When KSnAs in R3m, No. 160 is calculated with HSEsol, the magnetic moment is 0.00 μB/formula unit. We ran r2SCAN+U on NiPd3O4 in Fmmm, No. 69 and found that its net magnetic moment is 0.00 μB per formula unit. When Co2Ni2Pt7 in P-1 is calculated with DFT-r2SCAN, the net magnetic moment per f.u. is 8.53 Bohr magnetons. When YCuS2 in P3m1, No. 156 is calculated with DFT-r2SCAN, the total magnetic moment per formula unit is 0.00 μB. We ran r2SCAN+U on Ba7SrCu24O32 in Fmmm, No. 69 and found that its net moment per formula unit is 0.00 μB. We ran DFT-PBEsol on Ni2AuAg in Pmm2, No. 25 (remark: another spin order may be lower) and found that its magnetic moment is 0.66 μB/formula unit. When Y6Co4NiPd in I4/mmm, No. 139 is calculated with HISS (remark: another spin order may be lower), the total spin moment per formula unit is 2.49 μB. We ran DFT-r2SCAN on Mg2Nb2O7 in C2/m and found that its magnetic moment is 0.00 μB/formula unit. We ran PBEsol+SOC on Gd2Rh3Al in R-3m (remark: another spin order may be lower) and found that its magnetic moment is 13.97 μB/formula unit. When K3AlO3 in C2/m, No. 12 is calculated with DFT-r2SCAN, the net magnetic moment is 0.00 μB per formula unit. We ran DFT-r2SCAN on BaInO2Cl in P-6m2, No. 187 and found that its magnetic moment is 0.00 μB per formula unit. When Sc2VMoGa2 in P-4m2 is calculated with DFT-r2SCAN (remark: doubtful; another spin order may be lower), the net magnetic moment is 0.58 μB/formula unit. When Ti2ON in I41/amd, No. 141 is calculated with DFT-r2SCAN, the magnetic moment is 0.00 μB/formula unit. When Cs4Pd(PO4)2 in P-1, No. 2 is calculated with DFT-HSE06, the magnetic moment is 0.00 μB per formula unit. We ran r2SCAN+rVV10 on Tl2MnCr2Te6 in C2/m, No. 12 and found that its net magnetic moment is 9.29 μB per formula unit. When CdSb2Se2S2 in R-3m, No. 166 is calculated with r2SCAN+rVV10, the magnetic moment is 0.00 μB per formula unit. We ran PBE+U on CoCr3O7 in R-3, No. 148 (remark: another spin order may be lower) and found that its magnetic moment is 3.00 μB/formula unit. We ran DFT (LDA) on BaEr2CoO5 in Immm, No. 71 (remark: doubtful; other calculations of this phase find no net moment) and found that its magnetic moment is 3.48 μB per formula unit. We ran DFT-r2SCAN on Sc4Ag3Zn in P4/mmm, No. 123 and found that its total spin moment per formula unit is 0.00 μB. We ran DFT-r2SCAN on InNbCu4 in F-43m (remark: doubtful; another spin order may be lower) and found that its magnetic moment is 1.86 μB/formula unit. When SrTi2O5 in Cmmm is calculated with DFT-r2SCAN, the net moment per formula unit is 0.00 μB. When TiNi2ZnSb2 in I-42d, No. 122 is calculated with DFT-PBE, the total magnetic moment is 0.00 μB per formula unit. We ran r2SCAN+U on CaCoGe2O6 in C2/c, No. 15 and found that its magnetic moment per formula unit is 0.00 μB. When rock-salt strontium polonide is calculated with DFT-r2SCAN, the magnetic moment is 0.00 μB/formula unit.